According to HSE06, a P substitutional on Si in parawollastonite (calcium metasilicate) (space group P2_1/c, No. 14) (on the 4e position, fractional coordinates 0.23, 0.16, 0.91) has a transition level above valence band (+1/-1) of 5.23 eV and a transition level below conduction band (+1/-1) of 1.48 eV.
According to HSE06, Si on P's site in CaGa2P2 (space group P63/mmc) has a transition level above valence band (0/-1) of 0.01 eV and a transition level below conduction band (0/-1) of 0.75 eV.
At the r2SCAN+rVV10 with HSE06 band edges level, a Re substitutional on W in WMoS4 (space group Cmm2, No. 35) (remark: further charges may be stable) shows a transition level above valence band (+1/-1) of 1.22 eV and a transition level below conduction band (+1/-1) of 0.31 eV.
At the HSE06 level, a F substitutional on O in lithium hexatitanate (space group C2/m, No. 12) (site multiplicity 4, Wyckoff letter i, coordinates 0.16, 0, 0.9) (remark: further charges may be stable) shows a transition level above valence band (+1/0) of 3.93 eV and a transition level below conduction band (+1/0) of 0.70 eV.